DFT results

compound  symmetry  case  method  work function [eV]
La2Sb (110)  I4/mmm  outermost layer half a layer of La, subsurface LaSb  r2SCAN+rVV10  3.12
CoFeB (021)  Fmmm  -  DFT (r2SCAN)  4.58